Within r2SCAN+SOC, Sc5Ru4In (P4/mmm, No. 123) is found to have a unit cell volume of 175.4 Å³ and a number of atoms in the cell of 10.